Calculated properties

r2SCAN predicts that BaYBO4 (P21/m) has a cell volume V of 179.8 Å³ and a number of formula units Z of 2.
rev-vdW-DF2 predicts that Ge2Si (I4/mmm, tetragonal) has a cell volume V (Z = 2) of 111.8 Å³.
PBEsol predicts that Cu8BaP4 (P-1, triclinic) (remark: doubtful: it relaxed to a cell whose proportions differ from the given one's by over 8%) has a cell volume V (13 atoms) of 192.4 Å³.
optPBE-vdW gives NiIrWMo (Fmmm, orthorhombic) a cell volume V (Z = 8) of 461.1 Å³.
r2SCAN predicts that PtPdZr2Ge2 (Pmc21, orthorhombic) has a cell volume V of 205.5 Å³ and a number of atoms in the cell of 12.
r2SCAN predicts that TiAl6 (C2/m) has a cell volume V (14 atoms) of 226.3 Å³.
PET-OMat-S (machine-learned potential) predicts that AuMg6Sb (Amm2, orthorhombic) has a cell volume V of 354.4 Å³, a number of atoms in the cell of 16 and a volume per atom of 22.15 Å³.
PBEsol gives WTi5C3 (P3m1, trigonal) a cell volume V (9 atoms) of 114.2 Å³.
SevenNet-l3i5 (machine-learned potential) predicts that AgCNSe (Pnnm, orthorhombic) has a cell volume V of 386.1 Å³ and a number of atoms in the cell of 16.
PBEsol gives AgCuPd3Sr (P63/mmc, hexagonal) a cell volume V (12 atoms) of 217.5 Å³.
r2SCAN+rVV10 gives BeSiS3 (C222, orthorhombic) a cell volume V (20 atoms) of 354.0 Å³.
r2SCAN+rVV10 gives KCuSe (P63/mmc) a cell volume V (Z = 2) of 141.2 Å³.
r2SCAN predicts that Bi3Ca2 (Immm, orthorhombic) has a cell volume V of 323.9 Å³ and a number of atoms in the cell of 10.
r2SCAN+U gives CrMnBaO6 (P1, triclinic) a cell volume V of 1032 Å³, a number of atoms in the cell of 72 and a volume per atom of 14.33 Å³.
PET-MAD-S 1.6 (machine-learned potential) gives AlGaZn2La (Imm2, orthorhombic) a cell volume V (Z = 2) of 193.9 Å³.
r2SCAN predicts that SnV4GeC2 (P-6m2, hexagonal) has a cell volume V (8 atoms) of 100.6 Å³.
PBEsol predicts that NbRbCs2Se3Te (Cm, monoclinic) has a cell volume V (16 atoms) of 621.7 Å³ and a volume per atom of 38.86 Å³.
PBEsol+U gives GaAlCu2S2Se2 (C2, monoclinic) a cell volume V of 316.2 Å³ and a number of formula units Z of 2.
HSE06 predicts that In2AsSb (P3m1, trigonal) has a cell volume V of 127.0 Å³ and a number of formula units Z of 1.
HSE06 gives Pb6S2Te3Se (C2, monoclinic) a cell volume V of 745.1 Å³ and a number of formula units Z of 2.
r2SCAN+D3(BJ) gives Re3NbS4Se4 (P-6m2, hexagonal) a cell volume V of 235.0 Å³, a number of formula units Z of 1 and a volume per atom of 19.59 Å³.
HSE06 predicts that Hf2ZnAl (Pmmm) has a cell volume V of 74.02 Å³ and a number of atoms in the cell of 4.
PBEsol gives GaNaSe2 (I-42d, tetragonal) a cell volume V of 417.1 Å³ and a number of atoms in the cell of 16.
PBEsol predicts that PdIr2Fe (R3m, rhombohedral) has a cell volume V (hexagonal axes, Z = 3) of 160.6 Å³.
PBEsol gives Cd2AuAg6Zn3 (C2/m) a cell volume V of 396.2 Å³ and a number of atoms in the cell of 24.
PET-MAD-S 1.6 (machine-learned potential) predicts that Al2GaAs3 (P3m1, trigonal) has a cell volume V of 137.3 Å³ and a number of formula units Z of 1.
BEEF-vdW gives BeCs2O2 (I4/mmm, tetragonal) a cell volume V of 261.7 Å³ and a number of atoms in the cell of 10.
PET-MAD-S 1.6 (machine-learned potential) predicts that AlCuTi2 (P21/m, monoclinic) has a cell volume V (8 atoms) of 121.5 Å³ and a volume per atom of 15.19 Å³.
SevenNet-l3i5 (machine-learned potential) predicts that CoV2BaO8 (P-3, trigonal) has a cell volume V (Z = 1) of 186.9 Å³.
r2SCAN+U predicts that NbFeO4 (C2/m, monoclinic) has a cell volume V (24 atoms) of 307.4 Å³.
r2SCAN predicts that ZnB4Se3 (P-43m, cubic) has a cell volume V (Z = 1) of 114.3 Å³.
HISS+SOC predicts that In2Te (Cmcm, orthorhombic) has a cell volume V (12 atoms) of 367.9 Å³ and a volume per atom of 30.66 Å³.